| compound | space group | case | theory | surface electron affinity χ [eV] |
|---|---|---|---|---|
| Mg3Ta2O8 | C2/c | (010) surface, ending in 2 Mg over 2 O, from the bulk band edges | DFT (r2SCAN) | 2.10 |
| Rb2LiAlH6(110) surface | Fm-3m, no. 225 | 11.3 Å thick film | DFT-LDA | 2.17 |
| InAlPSb | Cc | (010) surface, 4.2 Å film | PBEsol+D3(BJ) | 3.52 |
| α-Zr2O(PO4)2 | C2/m | (001) surface, ending in ZrO3 over OP, from the bulk band edges | hybrid DFT (HSE06) | 1.46 |
| TaSbO4(010) surface | Pnna, no. 52 | outermost layer a half layer of Sb, subsurface O, from the bulk band edges | DFT (r2SCAN) | 2.08 |
| GaAl3N4(011) surface | Pm, no. 6 | outermost layer Al2N2, subsurface GaAlN2, from the bulk band edges | hybrid DFT (HSE06) | 1.71 |
| ScRhZn4(110) surface | F-43m, no. 216 | outermost layer ScRhZn2, subsurface 2 Zn, from the bulk band edges | DFT (r2SCAN) | 3.24 |
| SeO2(110) surface | P4_2/mbc, no. 135 | outermost layer a half layer of O, subsurface a half layer of Se, a half layer of O, a half layer of Se, 2 O, a half layer of O and Se, from the bulk band edges | hybrid DFT (HSE06) | 4.16 |
| K2MnP2S6(011) surface | P2_1/c, no. 14 | outermost layer KS2, subsurface K, from the bulk band edges | r²SCAN+rVV10 | 2.72 |
| Hg2ZnTe3(010) surface | Cc, no. 9 | outermost layer HgZnTe, subsurface Te, from the bulk band edges | r²SCAN+rVV10 | 4.94 |
| BaCa2MgSi2O8(01-11) surface | P-3, no. 147 | outermost layer a half layer of BaCa2, subsurface O, from the bulk band edges | hybrid DFT (HSE06) | -1.79 |
| CsBF4(010) surface | Pnma, no. 62 | 8.7 Å thick film | hybrid DFT (HSE06) | 1.03 |